DFT results

Task: estimate the vdW-DF2 result for Mn5Si3O12 (Ia-3d).
Answer: unit cell volume 1771 Å³ and number of atoms in the cell 160

Q: What does hybrid DFT (HSE06) give for Rb2LiGe3As (P213)?
A: The unit-cell volume is 842.8 Å³ and the number of atoms in the cell is 28.

Q: What does DFT (PBEsol) give for rhombohedral rhenium triboride (R-3m, rhombohedral)?
A: The cell volume (hexagonal axes) is 215.5 Å³ and the number of formula units Z is 6.

Task: estimate the DFT (PBE) result for Al3InSb4 (P-43m).
Answer: unit cell volume 253.2 Å³ and number of atoms in the cell 8

Task: estimate the DFT (LDA) result for nickeline (NiAs) (P63/mmc).
Answer: unit cell volume (Z = 2) 54.03 Å³

Q: What does EAM (force field) give for rhombohedral Co6Ta7 (R-3m, rhombohedral)?
A: The cell volume V (hexagonal axes) is 569.2 Å³ and the number of formula units Z is 3.

Task: estimate the r2SCANh result for tetragonal BiOCl (P4/nmm).
Answer: unit cell volume (Z = 2) 114.2 Å³

Q: What does DFT (r2SCAN) give for trigonal Ga3AlBa2O8 (P3, trigonal)?
A: The cell volume is 219.3 Å³ and the number of atoms in the cell is 14.